r2SCAN+rVV10 run on Rh(001)–CaF2(110) (fluorite structure) interface (remark: this method failed a lab check: a work of adhesion's change between two substrates) finished: work of separation = 0.71 J/m², work of adhesion (at most twice the metal's surface energy) = 0.71 J/m², contact angle = 140 degrees
r2SCAN+rVV10 run on I4/mcm Mo2B(211) on F-43m LiAlSi(110) (remark: this method failed a lab check: work of separation) finished: work of separation = 3.04 J/m²
r2SCAN+rVV10 run on P-3m1 HfS2(0001)/P63/mmc LiO(0001) stack finished: work of separation = 0.49 J/m², shortest distance across = 2.72 Å, interface dipole = 2.29 eV
r2SCAN+rVV10 run on Cmcm ZrSi2(001) on Pnma YCuS2(101), fit 2 (remark: this method failed a lab check: work of separation) finished: work of separation = 1.35 J/m²
r2SCAN+rVV10 run on Amm2 BaTiO3(100)/I4/mmm Ca4As2O(001) stack finished: work of separation = 1.42 J/m², shortest distance across = 2.32 Å, interface dipole = 0.22 eV
r2SCAN+rVV10 run on P21/m HfSe3(001) on F-43m ScAuSn(110) finished: work of separation = 1.17 J/m², shortest distance across = 2.68 Å
r2SCAN+rVV10 run on I-4 ZnIn2Te4(100)/I4/mmm Cs2HgO2(001) stack finished: work of separation = 0.225 J/m², shortest distance across = 2.50 Å, interface dipole = 1.88 eV
r2SCAN+rVV10 run on Cmcm Ca3VN3(100)/Ia-3 Lu2O3(100) stack finished: work of separation = 2.25 J/m², shortest distance across = 2.19 Å, interface dipole = -0.000289 eV
r2SCAN+rVV10 run on P6/mmm SrAg5(10-10)/Cmcm InBr(010) stack (remark: this method failed a lab check: work of separation) finished: work of separation = 0.764 J/m²
r2SCAN+rVV10 run on P-3m1 Sb2Te(0001) on Fm-3m NiSi2(111) finished: work of separation = 0.68 J/m², shortest distance across = 2.70 Å, contact potential = -0.33 eV
r2SCAN+rVV10 run on P63/mmc Ru(0001)/Fd-3m YPt2(111) stack finished: work of separation = 4.26 J/m², shortest distance across = 2.69 Å, contact potential = 0.21 eV
r2SCAN+rVV10 run on Pnma Ru2Si(001) on P63/mmc InSe(0001) (remark: this method failed a lab check: work of separation) finished: work of separation = 0.93 J/m²
r2SCAN+rVV10 run on P4/mmm CoPt(101) on Im-3m W(110) finished: work of separation = 5.09 J/m², shortest distance across = 2.45 Å, contact potential = 0.21 eV
r2SCAN+rVV10 run on I4/mmm Ca4As2O(001)/Pm-3m SrTiO3(100) stack finished: work of separation = 0.996 J/m², shortest distance across = 2.41 Å, interface dipole = -0.181 eV
r2SCAN+rVV10 run on Cu(001) on Pb-ended PbTiO3(100) (tetragonal perovskite structure) (remark: this method failed a lab check: a work of adhesion's change between two substrates) finished: work of separation = 0.88 J/m², work of adhesion (at most twice the metal's surface energy) = 0.88 J/m², contact angle = 124 degrees
r2SCAN+rVV10 run on Pm-3m SrTl(100)/Fm-3m TaN(100) stack finished: work of separation = 1.33 J/m², shortest distance across = 2.55 Å, contact potential = 0.872 eV
r2SCAN+rVV10 run on P4/nmm SrHBr(001) on P42/mnm SnO2(100) finished: work of separation = 0.230 J/m², shortest distance across = 2.87 Å, interface dipole = -0.314 eV
r2SCAN+rVV10 run on Fddd Ag2SO4(011)/Pm-3m SrTiO3(110) stack finished: work of separation = 1.25 J/m², shortest distance across = 2.31 Å, interface dipole = -0.814 eV
r2SCAN+rVV10 run on P6422 TaSi2(10-11) on Pbcn W2C(010) finished: work of separation = 4.35 J/m², shortest distance across = 1.96 Å, contact potential = -0.11 eV
r2SCAN+rVV10 run on R-3c LaCuO3(01-12) on Pnma TiSi(110) finished: work of separation = 6.67 J/m², shortest distance across = 1.63 Å, contact potential = 1.99 eV
r2SCAN+rVV10 run on R-3m KYS2(0001)/I4/mmm KAgO(110) stack finished: work of separation = 0.355 J/m², shortest distance across = 2.62 Å, interface dipole = -1.70 eV
r2SCAN+rVV10 run on Fm-3m MgO(100)/Fm-3m NaH(100) stack finished: work of separation = 0.300 J/m², shortest distance across = 2.31 Å, interface dipole = 0.425 eV
r2SCAN+rVV10 run on Fm-3m TiN(100)/I41/amd Mo2N(001) stack, fit 2 finished: work of separation = 1.85 J/m², shortest distance across = 2.17 Å, contact potential = -0.900 eV
r2SCAN+rVV10 run on Cm InGa3N4(010) [wurtzite (11-20)]/P63mc GaN(11-20) stack finished: work of separation = 4.22 J/m², shortest distance across = 1.91 Å, interface dipole = -0.275 eV